Calculated properties

Crystal  Symmetry  Case  Method  Remark  Result
KNaAg2I4  I222  -  r2SCAN+rVV10  -  energy above hull 66 meV/atom; cohesive energy 2.64 eV/atom; density 4.51 g/cm³; formation energy with spin-orbit coupling -0.847 eV/atom
molybdenum iron boride  Immm  -  r2SCAN  -  interband ε2 (0.5 eV) 71; interband ε2 (0.75 eV) 53; interband ε2 (1 eV) 50; interband ε2 (1.25 eV) 40; interband ε2 (1.5 eV) 38; interband ε2 (2 eV) 26
Hf2ZrZn  P4/mmm  -  r2SCAN  -  field gradient Vzz (Hf) 3.49 ×10²¹ V/m²; field gradient's asymmetry (Hf) 0.00; quadrupole coupling size (Hf) 285 MHz; highest NQR line (Hf) 61.0 MHz; field gradient Vzz (Zr) -1.22 ×10²¹ V/m²; field gradient's asymmetry (Zr) 0.00
La2MgZnS5  Cmc21  -  r2SCAN shifted to the HSE06 gap  -  refractive index at 589 nm (along a) 2.71; refractive index at 589 nm (along b) 2.69; refractive index at 589 nm (along c) 2.70
FrLa(SeO4)2  P-3  -  HSE06  -  calculated least direct gap 6.15 eV; calculated band gap with spin-orbit coupling 6.09 eV; calculated least direct gap with spin-orbit coupling 6.09 eV
NbV2Te6  C2/m  -  r2SCAN+rVV10  -  states at Fermi level with spin-orbit coupling 0.31 per eV per atom
Sc2PdSi  Amm2  -  r2SCAN  -  unscreened plasma energy of free electrons 3.41 eV; least unscreened plasma energy over polarisations 1.82 eV; lowest plasmon 14.19 eV; sunlight absorbed by an opaque piece 45 %; daylight through a 10 nm film 27 %; width of hyperbolic range 0.27 eV
(110) Zr3In2Al surface  P4/mmm  8.7-Å-thick slab  LDA  -  density of states within about 0.2 eV of the Fermi level 1.020 states/eV per atom
BiAlS2  P21  -  r2SCAN  -  density 4.90 g/cm³; energy above competing phases 105 meV/atom; cohesive energy 3.75 eV/atom
Fm-3m YB12(110) on Fd-3m Ca2Nb2O7(110)  -  -  r2SCAN+rVV10  this method failed a lab check: work of separation  work of separation 1.38 J/m²
Al2CS  I-42d  -  HSE06  -  calculated band gap 2.52 eV
Ca6HfO8  Fm-3m  electrons  r2SCAN+SOC  -  Seebeck coefficient at 300 K (doping 1e+18 per cm³) -548 μV/K; Seebeck coefficient at 300 K (doping 1e+19 per cm³) -352 μV/K; Seebeck coefficient at 300 K (doping 1e+20 per cm³) -173 μV/K; Seebeck coefficient at 300 K (doping 1e+21 per cm³) -50 μV/K
HfZr4VN6  P3m1  -  PBEsol+DMFT  not the ground state  calculated band gap 0.00 eV
Ti2Co2Al  Immm  -  HSE06  -  elastic Debye temperature 462.6 K
RhSbAs  P21/c  Sn dopant on an As site, in the growth limit that most favours this defect  r2SCAN with HSE06 band edges  -  formation energy with Fermi level in mid gap 0.58 eV
RbScI4  C2/c  -  r2SCAN+rVV10  -  mean Bader basin volume (Rb) 29.5 Å³; mean Bader basin volume (Sc) 11.4 Å³; mean Bader basin volume (I) 51.2 Å³